First-principles data

1. PbTiSrBaO6 (F-43m, cubic): PBEsol unit cell volume 546.4 Å³, number of formula units Z 4